According to r²SCAN, wolframite-type InVO4 (+3% biaxial strain parallel to (001)) has a total (electronic + ionic) dielectric constant of 31.0.
At the r2SCAN+rVV10 level, BaGa2SnS6 (space group #15) shows a centroid of the occupied Sn 5s PDOS (E_VBM = 0) of -7.84 eV, a tin 5p occupation number per atom of 1.9, a sulfur 3p occupation number per atom of 4.7 and a centroid of the occupied S 3p PDOS (E_VBM = 0) of -2.08 eV.
According to r2SCAN+rVV10, C4H6BCrF5N2 (space group #15) has an E_hull of 231 meV per atom, an E_coh of 4.76 eV atom⁻¹ and a theoretical density of 1.96 g/cm^3.
At the r2SCAN+SOC level, C4H9O3ReS (space group #19) shows a spin splitting of the valence band of 0.00 meV, a conduction-electron spin splitting of 15 meV and a spin-splitting strength α in the conduction band of 0.11 eV Å.
According to r2SCAN+rVV10 with HSE06 band edges, the V_F defect in PNF2 (space group #36) (in the growth environment that most promotes this defect) (remark: further charges may be stable) has an energy of formation for net charge +1 with the electron chemical potential at the VBM of -0.21 eV, an energy of formation for net charge 0 with the electron chemical potential at the VBM of 1.82 eV and an energy of formation for net charge -1 with the electron chemical potential at the VBM of 5.84 eV.
At the r²SCAN level, NaPu2F8 (space group #2) shows an absolute value of the spin moment μS at the Pu site (SOC included) of 3.86 Bohr magnetons and a total spin magnetization with SOC of 8.69 μB per formula unit.
According to r²SCAN, BaAuF4 (space group #140) has an average partial charge on barium by Bader partitioning of 1.75 e, an average partial charge on gold by Bader partitioning of 1.16 e and an average partial charge on fluorine by Bader partitioning of -0.73 e.
According to r2SCAN shifted to the HSE06 gap, Cu2SiO3 (space group Imm2) has a refractive index in the long-wavelength limit of 2.01, an ion-clamped dielectric constant of 4.04, an optical constant n at 589 nm of 2.09, a Δn(λ → ∞) of 0.130, a 589 nm birefringence of 0.151 and a direct-transition absorption onset at α = 1 × 10⁴ cm⁻¹ of 2.64 eV.
At the r2SCAN+rVV10 level, TeSe2 (space group #166) shows a zz component of the Te electric-field-gradient tensor in its principal axis system of 1.80 ×10²¹ V/m², an electric field gradient asymmetry η at the tellurium nucleus of 0.00, a zz component of the Se electric-field-gradient tensor in its principal axis system of 2.04 ×10²¹ V/m² and an electric field gradient asymmetry η at the selenium nucleus of 0.00.
At the HSE level, NaLi2Rh3S6 (space group #148) (-0.8% [0001] uniaxial strain) shows a calculated lowest direct band-gap energy E_dir of 2.134 eV, a direction-averaged hole mass mh (harmonic mean) of 1.443 mₑ, a strain energy Es of 0.281 meV per atom and a uniaxial normal stress (compression negative) of -0.683 GPa.
At the r²SCAN level, Zr5Al3C (space group #193) shows a maximum phonon energy of 81 meV.
According to r²SCAN, La2RuIr3Ga4 (space group #115) has a free-carrier plasma energy without interband screening of 3.33 eV, a lowest of the three principal unscreened plasma energies of 2.59 eV, an energy of the lowest-lying plasmon of 13.55 eV, a plasmonic figure of merit −ε′/ε″ at 633 nm of 0.04, a solar absorptance of an opaque sample of 42 % and a luminous transmittance of a 10 nm thick film of 19 %.
According to rVV10, InBrCl2 (space group #1) has a lowest Γ-point phonon frequency excluding acoustic modes (imaginary reported as negative) of 57.20 cm^-1.
At the r2SCAN+rVV10 level, C7H11N3O2S (space group P-1) shows a stiffness matrix element C11 of 66.1 GPa, a stiffness matrix element C12 of 4.8 GPa, a stiffness matrix element C13 of 7.5 GPa, a stiffness matrix element C22 of 23.1 GPa, a stiffness matrix element C23 of 6.5 GPa and a stiffness matrix element C33 of 35.9 GPa.
According to r²SCAN, AlGeP (10-11) (space group #156) (outermost layer a half layer of P, subsurface Al and, on the other side, outermost layer a half layer of P, subsurface Ge) has an average surface energy of 1.37 J/m^2 and a half the trace of the mean surface stress tensor (tensile positive) of 1.1 N/m.
According to r2SCAN+rVV10, Cs3Li2PuCl9 (space group #164) has an electron effective mass in the ab plane of 48 mₑ and an electron effective mass along [001] of 26 mₑ.